Calculated properties

1. MnBiS2Cl [C2/m, No. 12]: SevenNet-0 (machine-learned potential) volume of the conventional unit cell (Z = 4) 457.1 Å³